Task: estimate the DFT-PBEsol result for FeLa2LiO6 [R-3] (ε = +1.5% along [0001], all other strain components zero) (remark: not the ground state).
Answer: maximum spin magnetic moment on a single atom 2.292 Bohr magnetons, E_strain 1.730 meV per atom and axial stress under uniaxial loading (tensile positive) 3.726 GPa